Simulation summary

We ran DFT (r2SCAN) on zhangpeishanite (BaFCl) (applied [001]–[110] shear of +3.6%) and found that its lowest zone-centre optic mode frequency (negative when imaginary) is 81.79 cm^-1, its ⟨ε∞⟩ is 2.816 and its static refractive index n(0) averaged over directions is 1.678. Experimentally, unstrained BaFCl (tetragonal, P4/nmm) has a refractive index of 1.64 (at 589 nm).

We ran SevenNet-0 (machine-learned potential) on monoclinic Sr2LaTaO6 (strontium lanthanum tantalum oxide) (C2/m) and found that its lowest zone-centre optic mode frequency (negative when imaginary) is 52.88 cm^-1.

We ran PET-OMat-S (machine-learned potential) on tetragonal EuTi2Ir2 intermetallic (I4/mmm) and found that its lowest zone-centre optic mode frequency (negative when imaginary) is 86.53 cm^-1.

When tetragonal Sr3CaGa2 intermetallic (P4/mmm) is calculated with DFT (PBEsol), the lowest zone-centre optic mode frequency (negative when imaginary) is 53.26 cm^-1, the 300 K lattice-scattering resistivity in the basal plane is 46.81 μΩ cm, the phonon-limited electrical resistivity ρc at 300 K is 75.07 μΩ cm, the electron-phonon coupling strength λ is 0.538 and the conduction-electron mean free path at 300 K is 5.133 nm.

When La2Rh (R-3m) (-0.8% biaxial strain in the (0001) plane) is calculated with DFT (r2SCAN), the lowest zone-centre optic mode frequency (negative when imaginary) is 61.22 cm^-1.

When hexagonal KBeAs (potassium beryllium arsenide) (P-6m2) is calculated with vdW-DF2, the lowest zone-centre optic mode frequency (negative when imaginary) is 101.3 cm^-1.

When SrAgGaGe2 (I-4m2) is calculated with DFT (PBEsol), the lowest zone-centre optic mode frequency (negative when imaginary) is -53.08 cm^-1.

We ran PET-OMat-S (machine-learned potential) on Cs2ZnCl4 (I4/mmm) and found that its lowest zone-centre optic mode frequency (negative when imaginary) is -79.80 cm^-1.

When rhombohedral Mg2Sn3S5 (magnesium tin sulfide) (R-3m) is calculated with PET-OMat-S (machine-learned potential), the lowest zone-centre optic mode frequency (negative when imaginary) is 41.52 cm^-1.

When monoclinic Cu2In intermetallic (C2/c) (+2.4% equibiaxial strain in (010), other strain components zero) is calculated with DFT (PBEsol), the lowest zone-centre optic mode frequency (negative when imaginary) is 35.54 cm^-1.

We ran DFT (PBEsol) on orthorhombic NbMnCoPt intermetallic (Pmmm) and found that its lowest zone-centre optic mode frequency (negative when imaginary) is 148.5 cm^-1.

We ran DFT (r2SCAN) on monoclinic Y2AlInO6 (yttrium aluminum indium oxide) (Cm) ((100) in-plane biaxial strain of -1%) and found that its lowest zone-centre optic mode frequency (negative when imaginary) is 89.74 cm^-1.